[the RPA on formation and cohesion (on r2SCAN's orbitals)] B2 FeCo: RPA atomization energy per atom = 4.34 eV atom⁻¹
[r2SCAN meta-GGA] CaSi3 (I4/mmm): ρ_a(300 K) = 22 micro-ohm cm, resistivity ρ_c at T = 300 K = 69 micro-ohm cm
[r2SCAN meta-GGA] tetragonal Li2CePN (I4/mcm): basal-plane hole effective mass = 37 m0, effective hole mass along the crystallographic c axis = 0.46 m0
[r2SCAN meta-GGA] Ba2P2O7 (Amm2): 5p-projected electron count per Ba site in the occupied bands = 6.0, DOS-weighted average of E − E_VBM over occupied Ba 5p states = -10.28 eV, 3p-projected electron count per P site in the occupied bands = 1.1, DOS-weighted average of E − E_VBM over occupied P 3p states = -4.96 eV, 2p-projected electron count per O site in the occupied bands = 5.1, DOS-weighted average of E − E_VBM over occupied O 2p states = -2.53 eV
[r2SCAN+rVV10] Cd(OH)F (P-3m1), (0001) surface: VBM depth below vacuum (semi-local functional) = 8.24 eV, surface electron affinity at the semilocal level = 5.58 eV
[r2SCAN meta-GGA] tetragonal Ba2TaO4 (I4/mmm), under uniaxial strain of +1.6% in the [001] direction, other dimensions fixed: mean nearest-neighbor separation = 2.243 Å, shortest Ta–neighbor distance in the first coordination shell = 2.031 Å, distance from tantalum to the furthest atom in its first coordination sphere = 2.048 Å
[r2SCAN+rVV10 with HSE06 band edges] P42/mnm MoO2(100) on R-3 La4Ti3O12(0001) (remark: this method failed a lab check: a barrier's change between two metals on one substrate): E_c − E_F at the interface = 3.74 eV, E_F − E_v at the interface = 0.76 eV
[r2SCAN+rVV10] monoclinic RbNiUTe3 (P21/m): cohesive energy of the solid = 4.06 eV atom⁻¹, density = 6.34 g/cm^3, ΔH_f (incl. SOC) = -0.846 eV atom⁻¹
[DFT-LDA] orthorhombic CdHg2Se2Te (Cmc21), (100) face, 13.2 Å slab: computed band gap = 0.63 eV
[r2SCAN meta-GGA] tetragonal La2Rh4Ge3P (P-4m2): interband part of Im ε(ω) at a photon energy of 3 eV = 10, interband part of Im ε(ω) at a photon energy of 5 eV = 8.6
[r2SCAN meta-GGA] orthorhombic Ca3RhGa2 (Pnma): principal EFG component V_zz at the Rh site = -3.73 ×10²¹ V/m², rhodium electric field gradient (EFG) asymmetry parameter = 0.83
[r2SCAN+rVV10] rhombohedral BaSr2Zn2Ga2 (R-3m): absorption cross section per unit volume of a small sphere in water from 400 to 700 nm = 38 μm²/μm³, absorption cross section per unit volume of a small sphere in water from 700 to 1350 nm = 6.1 μm²/μm³
[r2SCAN+rVV10] monoclinic La2HCl3 (C2/m): density-of-states mass of conduction electrons = 2.6 m0, effective density of states for electrons at T = 300 K = 1e+20 per cm³, spacing of the two lowest conduction bands in the spin channel of the CBM = 0.17 eV, hole effective mass m_p* = 3.9 m0, DOS effective mass m*_DOS (holes) = 6.5 m0, valence band effective density of states N_v at 300 K = 4.2e+20 per cm³
[r2SCAN meta-GGA] hexagonal LaGaAl (P-6m2): bare plasma frequency ω_pl = 3.81 eV, root-mean-square Fermi velocity = 5.19 ×10⁵ m/s, ρ_0 × λ = 18.2 ×10⁻¹⁶ Ω m², ħω_p,min = 3.35 eV, Drude plasma energy (maximum over directions) = 4.03 eV, ρ × λ (best axis) = 16.7 ×10⁻¹⁶ Ω m²
[r2SCAN+rVV10] hexagonal Ra2Zn2Sb2O (P63/mmc): magnitude of the Sb quadrupole coupling constant = 272 MHz, max. NQR freq. (Sb) = 81.5 MHz, principal EFG component V_zz at the O site = 10.7 ×10²¹ V/m², oxygen electric field gradient (EFG) asymmetry parameter = 0.00, magnitude of the O quadrupole coupling constant = 6.60 MHz, max. NQR freq. (O) = 1.98 MHz
[r2SCAN+rVV10] Pt(111) contact to Bi2Se3 monolayer: energy per unit area to separate the interface into unrelaxed slabs = 1.183 J/m^2, interfacial spacing = 2.281 Å, contact work function = 5.857 eV, sheet-induced vacuum level shift = -0.849 eV
[r2SCAN meta-GGA] hexagonal Nb4VS8 (P63/mmc), (10-10) face, terminated by half a layer of Nb, with 2 S beneath: workfunction = 4.16 eV
[r2SCAN meta-GGA] rhombohedral Y2Ni16Al (R3m): elastic constant C11 = 287 GPa, elastic constant C12 = 122 GPa, elastic constant C13 = 102 GPa, elastic constant C33 = 320 GPa, elastic constant C44 = 73.0 GPa, elastic constant C14 = -3.3 GPa
[r2SCAN+rVV10] orthorhombic Fr3AuCl2 (Immm): mean Bader atomic volume of francium = 44.8 Å^3, mean Bader atomic volume of gold = 48.6 Å^3, mean Bader atomic volume of chlorine = 39.7 Å^3
[PBE0] rhombohedral ordered In1.5Ga0.5O3 (R3): computed band gap = 3.78 eV
[r2SCAN meta-GGA] orthorhombic Ca3Zn2In3 (Cmcm): L* = 82, colour parameter a* = -3, b* = 8, chroma in the CIE L*a*b* colour space = 8
[r2SCAN+rVV10] Cu3Sn(100) [Pmmn]/Mg2Sn(111) [Fm-3m] interface (remark: this method failed a lab check: work of separation): W_sep = 1.08 J/m^2
[DFT (PBEsol)] cubic ReO3 (Pm-3m), at 6 GPa: lattice parameter a = 3.719 Å, density = 7.563 g/cm^3, mean nearest-neighbor separation = 1.859 Å, shortest Re–neighbor distance in the first coordination shell = 1.859 Å, distance from rhenium to the furthest atom in its first coordination sphere = 1.859 Å, relative volume variation = -2.171 %; vs observed: ReO3 (ReO3 type, simple cubic, Pm-3m) at ambient pressure: a = 3.742 Å; ReO3 (cubic, Pm-3m) at ambient pressure: density 7.424 g/cm³ (293 K, X-ray density)
[r2SCAN meta-GGA] HfCoIn (Cmcm): highest spin moment in any atom-centred sphere = 0.91 μB